We ran r2SCAN meta-GGA on Ca3Mg2As2S2 (#11) and found that its net moment is 0.00 μB/formula unit. We ran r2SCAN+U on Li2Fe3MoO6 (#8) and found that its net moment is 0.00 μB/formula unit. When OsGa2Sn (#136) is calculated with DFT (PBEsol), the net moment is 0.00 μB/formula unit. When Na6MnCl8 (Fm-3m) is calculated with DFT (PBE) (remark: other calculations of this phase find no net moment), the net moment is 5.00 μB/formula unit. We ran HSE06 hybrid DFT on LiBF4 (#141) and found that its net moment is 0.00 μB/formula unit. When Hg3Bi4Sb2 (#12) is calculated with r2SCAN+rVV10, the net moment is 0.00 μB/formula unit. We ran r2SCAN meta-GGA on LaThTaO6 (#9) and found that its net moment is 0.00 μB/formula unit. We ran r2SCAN meta-GGA on MoRh2Al2Ge3 (P-1) and found that its net moment is 0.00 μB/formula unit.